Calculations on Rb2CuBr3Cl in Amm2 (on the lattice of Rb2AgBr3Cl) with DFT (PBEsol) yield a calculated band gap Eg of 0.00 eV. With HSE06 hybrid DFT, we obtain for Pb4GeS2Se3 in R-3m, no. 166 (biaxially strained by -1% in the (11-20) plane) a calculated band gap Eg of 0.54 eV. Calculations on Au3Sr2Si in Pmm2, no. 25 with AM05 yield a calculated band gap Eg of 0.00 eV. Calculations on SnAu2CdS4 in P2/c, no. 13 with HSE06 hybrid DFT yield a calculated band gap Eg of 1.35 eV.